CePb3Na2Se6 in C2/m, No. 12 | r²SCAN+rVV10 | hole mass 12° off [101]: 0.45 m₀ | hole mass 12° off [10−1]: 1.0 m₀ | hole eff. mass (b direction): 1.5 m₀
Sb2S3 in P21/m, No. 11 | r²SCAN+rVV10 | hole eff. mass (b direction): 0.17 m₀ | effective mass of holes at 13° to the a-axis: 0.77 m₀ | hole effective mass m_h* at 13° from the (001) normal: 3.2 m₀
Ca2BN2Br in R-3m, No. 166 | r2SCAN meta-GGA | m_h* (ab plane): 4.2 m₀
GaNi2SbO6 in R3, No. 146 | r²SCAN+U | m_h* (ab plane): 7.4 m₀ | hole effective mass along the c axis: 5.5 m₀